DFT results

| crystal | symmetry | method | remark | magnetic moment per formula unit [μB] |
|---|---|---|---|---|
| PaIO<sub>6</sub> | R-3 | r²SCAN | - | 0.00 |
| MoVSe4 | P-6m2 | HSE | - | 1.00 |
| intermetallic Ca<sub>2</sub>Hg | Pnma | r²SCAN | - | 0.00 |
| Pr<sub>3</sub>HoO<sub>6</sub> (praseodymium holmium oxide) | Ia-3 | r²SCAN | 4f moments left out | 0.00 |
| intermetallic Fe<sub>3</sub>Ni | R-3m | vdW-DF-cx | - | 8.34 |
| BNH<sub>2</sub> | P3m1 | r2SCAN+D4 | - | 0.00 |
| Mg<sub>3</sub>SrSiN<sub>4</sub> | Cm | HSE | - | 0.00 |
| Pd<sub>7</sub>SnS (palladium tin sulfide) | Amm2 | GGA-PBEsol | - | 0.00 |
| Zr<sub>2</sub>HS<sub>3</sub>Cl<sub>3</sub> | Cm | r2SCAN+rVV10 | - | 0.00 |
| CsNa<sub>2</sub>H<sub>3</sub> (cesium sodium hydride) | I4/mmm | r²SCAN | - | 0.00 |
| Fe5S4 | I4/m | vdW-DF-cx | another spin order may be lower | 13.50 |
| TiGe<sub>2</sub>O<sub>6</sub> | P4<sub>2</sub>/mnm | HSE | - | 0.00 |
| MoAlGe | P3212 | r²SCAN | - | 0.00 |
| SnZnCdGeN<sub>4</sub> | Pc | r2SCAN+rVV10 | - | 0.00 |
| MgMnO<sub>3</sub> (magnesium manganese oxide) | R-3 | PBEsol+U | - | 0.00 |
| intermetallic LiRh<sub>2</sub>In | Fm-3m | r²SCAN | - | 0.00 |
| ZnThPN | P3m1 | HSE06+D3 | - | 0.00 |
| SrAl<sub>2</sub>Ge<sub>2</sub> (strontium aluminum germanide) | P-3m1 | r2SCANh | - | 0.00 |
| MnAlOsO<sub>6</sub> (manganese aluminum osmium oxide) | P-42<sub>1</sub>m | r²SCAN | - | 0.00 |
| RbScTi<sub>2</sub>O<sub>6</sub> (rubidium scandium titanium oxide) | R-3 | PBE0 | - | 0.00 |
| U2Au3Ga | C2/c | r²SCAN | - | 0.00 |
| LiIr | P63/mmc | r²SCAN | - | 0.00 |
| LiDyPb2 | P4/mmm | r²SCAN | 4f moments left out | 0.00 |
| Rb<sub>2</sub>LiCrI<sub>6</sub> (rubidium lithium chromium iodide) | P-3m1 | r2SCAN+rVV10 | - | 0.00 |
| Ni8SiSe15 | Cm | r²SCAN | - | 0.00 |
| SnSiS<sub>3</sub> | P1 | r2SCAN+rVV10 | - | 0.00 |
| BaCaMnO<sub>4</sub> (barium calcium manganese oxide) | I4mm | mBJ | - | 0.00 |
| Mo<sub>6</sub>LiNaK<sub>2</sub>Se<sub>8</sub> | P-1 | r²SCAN | - | 0.00 |
| Bi<sub>4</sub>TlO<sub>4</sub>Cl<sub>7</sub> | C222<sub>1</sub> | r²SCAN | - | 0.00 |
| Zn<sub>2</sub>Pt<sub>3</sub>O<sub>8</sub> (zinc platinum oxide) | R-3m | r²SCAN | - | 0.00 |
| intermetallic Sr<sub>2</sub>Ca<sub>2</sub>Ag | I4/mmm | r²SCAN | - | 0.00 |
| Sc<sub>3</sub>B<sub>3</sub>C<sub>7</sub> | Pm | GGA-PBE | - | 0.00 |